{"formula": "Mg₂Si(110) (Fm3̄m) on ZnTe(110) (F4̄3m)", "xc": "r²SCAN+rVV10 with HSE06 band edges", "VBO (Mg₂Si − ZnTe) [eV]": 0.86, "CBO (Mg₂Si − ZnTe) [eV]": -0.63}
{"formula": "Al₂O₃(011̄2) (R3̄c) on LiZnN(110) (F4̄3m)", "xc": "r²SCAN+rVV10 with HSE06 band edges", "VBO (Al₂O₃ − LiZnN) [eV]": -2.89, "CBO (Al₂O₃ − LiZnN) [eV]": 3.41}
{"formula": "RbLaSe₂(0001) (R3̄m) on SiO₂(101) (P4₁2₁2)", "xc": "r²SCAN+rVV10 with HSE06 band edges", "VBO (RbLaSe₂ − SiO₂) [eV]": 4.81, "CBO (RbLaSe₂ − SiO₂) [eV]": 0.13}
{"formula": "Pnma YF3(010) on Pnma Sb2S3(100)", "xc": "r²SCAN+rVV10 with HSE06 band edges", "VBO (YF₃ − Sb₂S₃) [eV]": -4.49, "CBO (YF₃ − Sb₂S₃) [eV]": 4.04}